Computed values

Calculations on a-SiO2/largely crystalline HfO2 with a dipole layer of mixed oxide, 50% Be plus 50% Ce with r2SCAN with HSE06's opening (remark: a learned potential made the glass) yield a calculated slab band gap of 2.694 eV.